Computed values

1. amorphous SiO₂/largely crystalline HfO₂ with a layer of La oxide: r2SCAN (remark: a learned potential made the glass) added thickness 2.960 Å, energy per cation from its crystalline oxide -0.531 eV